DFT results

DFT-PBEsol gives In$_{4}$N$_{2}$PAs (Pmm2, no. 25) (at a pressure of 4.5 GPa) a calculated energy gap of 0.0 eV.
DFT-r2SCAN gives scheelite-type HfGeO$_{4}$ a mean atoms-in-molecules (AIM) charge on Hf of 2.79 e, a mean atoms-in-molecules (AIM) charge on Ge of 2.52 e and a mean atoms-in-molecules (AIM) charge on O of -1.33 e.
r2SCAN+rVV10 predicts that C$_{8}$H$_{4}$MnO$_{4}$ (P2/c, no. 13) has an energy above the ground-state hull of 187 meV/atom, a cohesive energy per atom of 5.63 eV per atom and a ρ of 2.11 g/cc.
r2SCAN + SOC predicts that holes in Bi12GeO20 (I23) has a Seebeck coefficient (1e+18 cm⁻³ doping, 900 K) of 770 μV K⁻¹, a Seebeck coefficient (1e+19 cm⁻³ doping, 900 K) of 571 μV K⁻¹, a Seebeck coefficient (1e+20 cm⁻³ doping, 900 K) of 374 μV K⁻¹ and a Seebeck coefficient (1e+21 cm⁻³ doping, 900 K) of 183 μV K⁻¹.
DFT-r2SCAN predicts that PdNi (Cmcm, no. 63) has a magnitude of e²qQ/h at the Pd site of 20.8 MHz and a position of the highest-frequency peak in the palladium NQR spectrum of 5.68 MHz.
DFT-r2SCAN gives the GaInMg$_{2}$Ba(101) surface (I4mm, no. 107) (top layer Ba, then Mg) a work function Φ of 2.1 eV.
DFT-r2SCAN gives Mo$_{4}$W$_{2}$Nb$_{3}$ (P-3m1, no. 164) an interband ε$_{2}$ at 3 eV of 21 and an interband ε$_{2}$ at 5 eV of 24.
r2SCAN-L predicts that PdYGeSi (Cmcm, no. 63) (remark: doubtful: it includes the strain energy of another functional's geometry) has a formation energy per atom of -0.7 eV per atom.
DFT-r2SCAN predicts that Rh$_{2}$NiHf (P4/mmm, no. 123) has a N(E$_{F}$) with SOC of 0.78 per eV per atom and an E$_{coh}$ (SOC) of 5.97 eV per atom.
rVV10 gives TaMnCu6 (P4/mmm) a wavenumber of the lowest-lying optical phonon at the Brillouin zone centre (negative if imaginary) of -63.46 cm^-1.
DFT-r2SCAN predicts that Ga$_{2}$Zn$_{4}$Ca$_{3}$ (C2/m, no. 12) has a cell volume per atom of 21 Å³/atom.
DFT-r2SCAN gives AlPtSc$_{2}$S (P4/nmm, no. 129) a bare plasma frequency ω$_{pl}$ of 4.01 eV, a Fermi velocity v$_{F}$ (rms) of 4.71 ×10⁵ m/s, a product of resistivity and mean free path of 15.4 ×10⁻¹⁶ Ω m², a minimum plasma frequency of 1.83 eV, a largest principal plasma frequency of 4.74 eV and a ρλ product along the best axis of 11.2 ×10⁻¹⁶ Ω m².
DFT-r2SCAN predicts that BaMg3TiN4 (Cm) has a frequency ω of the strongest infrared-active mode of 521 cm^-1, an IR intensity of the most intense mode of 2313 km/mol, a total IR intensity of 10014 km/mol and a frequency of the highest polar LO mode of 783 cm^-1.
DFT-r2SCAN predicts that Au2ZrCl6 (P-3m1) has an average ε$_{∞}$ of 3.784 and a n$_{∞}$ (orientational average) of 1.945.
v2-sregTM predicts that AlNi$_{2}$Pd (P4/mmm, no. 123) (at a pressure of 5 GPa) has a magnetic moment per atom of 0.2 μB per atom.
DFT-r2SCAN gives EuV$_{2}$O$_{9}$I (Pbcm, no. 57) a m$_{e}$* (DOS) of 15 m₀, a N$_{c}$ at 300 K of 1.5e+21 cm⁻³, a separation between the lowest conduction band and the next one of the same spin of 0.00 eV, an energy distance to the bottom of the conduction band of opposite spin of 2.34 eV, a m$_{h}$* of 6.6 m₀ and a m*$_{DOS}$,h of 4.4 m₀.
r2SCAN+rVV10, from the Fermi surface gives NaSn2S4 (Fd-3m) a mean plasma frequency of 2.88 eV.
r2SCAN+U predicts that Sr4MnRuO8 (P4/mmm) has a magnetic moment per atom of 0.0 μB per atom.
r2SCAN+rVV10 predicts that C6H4N2O7 (P21) has an energy separation between the two highest valence bands of 0.00 eV.
DFT-r2SCAN gives CaAsP$_{2}$ (P-1, no. 2) a magnetic moment per atom of 0.0 μB per atom.
DFT-PBEsol gives SnPbTe$_{2}$ (P4/mmm, no. 123) (-0.75% (001) biaxial strain) an E$_{strained}$ − E$_{unstrained}$ of 1.595 meV/atom and an average in-plane normal stress (+ tensile, − compressive) of -1.062 GPa.
DFT-r2SCAN gives Ti3P-type Ta$_{3}$Ge a density of states at the Fermi energy of 0.47 per eV per atom.
DFT-r2SCAN predicts that Sc4MgGa5 (P4/mmm) has a K$_{0}$ of 76 GPa.
HISS gives Nb$_{3}$ScYC$_{4}$ (Cm, no. 8) (+2.4% (001) biaxial strain) a calculated energy gap of 0.0 eV.
r2SCAN+rVV10 gives Cs3Ba2USe6 (C2/m) (at 300 K) a phonon frequency below which 50% of the heat is carried for a grain size of 100 nm of 37 cm^-1 and a phonon frequency below which 90% of the heat is carried for a grain size of 100 nm of 93 cm^-1.
DFT-r2SCAN predicts that AgMgP (F-43m, no. 216) has a calculated energy gap of 0.5 eV.
r2SCAN + SOC gives mobile holes (h⁺) in Sb$_{2}$SeS$_{2}$ (C2/m, no. 12) (remark: The undoped crystal's own electrons and holes change the coefficient by 10 μV/K or more up to 10¹⁸ per cm³ at 900 K, and the second set's often at heavier doping and lower temperature too. Those values hang on the gap, and on giving electrons and holes the same relaxation time. r2SCAN usually makes a gap too narrow. HSE06 gives these bands a gap of 1.36 eV) a Seebeck coefficient (1e+18 cm⁻³ doping, 300 K) of 508 μV K⁻¹, a Seebeck coefficient (1e+19 cm⁻³ doping, 300 K) of 313 μV K⁻¹, a Seebeck coefficient (1e+20 cm⁻³ doping, 300 K) of 145 μV K⁻¹ and a Seebeck coefficient (1e+21 cm⁻³ doping, 300 K) of 70 μV K⁻¹.
r2SCAN + SOC predicts that mobile holes (h⁺) in C$_{10}$H$_{12}$CdN$_{4}$O$_{4}$ (P-1, no. 2) (remark: The holes are so heavy that they may hop rather than move in bands, which the calculation assumes) has a max. power factor/τ (T = 300 K) of 1.4 ×10¹⁰ W/(m K² s), a max. power factor/τ (T = 600 K) of 3.3 ×10¹⁰ W/(m K² s) and a max. power factor/τ (T = 900 K) of 5.7 ×10¹⁰ W/(m K² s).
DFT-r2SCAN predicts that CuGa5S8 (P-42m) (at 600 K) has a phonon frequency below which 50% of the heat is carried for a grain size of 100 nm of 56 cm^-1 and a phonon frequency below which 90% of the heat is carried for a grain size of 100 nm of 115 cm^-1.
r2SCAN+U predicts that A-site-ordered perovskite Cr$_{4}$Mn$_{3}$LaO$_{12}$ (remark: without LO-TO splitting) has an ω$_{max}$(Γ) of 659 cm^-1.
DFT-r2SCAN predicts that the WHf$_{16}$Mg$_{15}$N$_{32}$(111) surface (Pmm2, no. 25) has an E$_{surf}$ of 2.8 J/m².
DFT-r2SCAN predicts that spinel In$_{2}$CdO$_{4}$ (Fd-3m, no. 227) has a formation energy per atom of -1.7 eV per atom.